DFT results

| Crystal | Space group | Method | Remark | Result |
|---|---|---|---|---|
| NbSn2PtSe8 | P2/m | r2SCAN+D3(BJ) | - | unit cell volume (12 atoms) 296.9 Å³ |
| Os3Sn7 | Im-3m | r²SCAN | - | unit cell volume 838.4 Å³; number of formula units Z 4; volume per atom 20.96 Å³ |
| IrNi | P4/mmm | GGA-PBEsol | - | conventional cell volume 24.59 Å³; number of atoms in the cell 2 |
| Lu3SnC | Pm-3m | r²SCAN | - | conventional cell volume (5 atoms) 105.6 Å³ |
| La3Al2Ga2 | Immm | GGA-PBEsol | - | unit cell volume (14 atoms) 364.1 Å³; volume per atom 26.01 Å³ |
| SnPbSi2O8 | Pmmm | LDA | - | cell volume 121.9 Å³; number of atoms in the cell 12 |
| TiSiC2 | P3m1 | MACE-MPA-0 (machine-learned potential) | - | unit cell volume (Z = 3) 142.8 Å³; volume per atom 11.90 Å³ |
| FeGaIrO6 | P-31c | r2SCAN+U | - | unit cell volume 186.5 Å³; number of formula units Z 2; volume per atom 10.36 Å³ |
| Ag5Cu2 | R-3m | r²SCAN | - | unit cell volume (hexagonal axes, Z = 3) 330.6 Å³; volume per atom 15.74 Å³ |
| TaRuIrAl | Pmmm | MACE-MPA-0 (machine-learned potential) | - | unit cell volume 59.62 Å³; number of atoms in the cell 4 |
| SnGeTe2 | Pmc21 | r²SCAN | - | cell volume V 253.8 Å³; number of formula units Z 2; volume per atom 31.72 Å³ |
| Ta3TeI7 | P63mc | SevenNet-0+D3(BJ) (machine-learned potential) | - | cell volume V 688.9 Å³; number of atoms in the cell 22 |
| LiMg6CrO8 | P4/mmm | HSE06 | - | unit cell volume 146.1 Å³; number of formula units Z 1 |
| La2Ag3Si | Pmm2 | r²SCAN | doubtful: it relaxed to a cell whose proportions differ from the given one's by over 8% | cell volume V 148.2 Å³; number of formula units Z 1 |
| AlYO3 | P3m1 | SevenNet-0 (machine-learned potential) | - | cell volume V 64.23 Å³; number of formula units Z 1 |
| filled beta-Mn-type Mo3Ni2N | - | r²SCAN | - | unit-cell volume (Z = 4) 288.7 Å³; volume per atom 12.03 Å³ |
| Li2PdIn | F-43m | vdW-DF2 | - | conventional cell volume 288.5 Å³; number of atoms in the cell 16 |
| AgIn | Pm-3m | optB88-vdW | - | volume of the unit cell (2 atoms) 43.89 Å³ |
| LiNiCoF6 | P42nm | r2SCAN+U | - | unit cell volume (Z = 2) 191.3 Å³ |
| RuIrNiSi6 | Imm2 | MACE-MPA-0 (machine-learned potential) | - | unit cell volume (18 atoms) 266.5 Å³ |
| CsNaHgTe2 | I-4m2 | r²SCAN | - | unit cell volume (10 atoms) 366.2 Å³ |
| GeSiN2O | Cm | PET-MAD-S 1.6+D3(BJ) (machine-learned potential) | - | unit-cell volume 127.0 Å³; number of formula units Z 2; volume per atom 12.70 Å³ |
| BaCo2(PO4)2·H2O | C2 | r2SCAN+U | - | conventional cell volume (32 atoms) 376.3 Å³ |
| Ba4PbO5 | I4/m | HSE06 | - | unit cell volume 408.0 Å³; number of formula units Z 2 |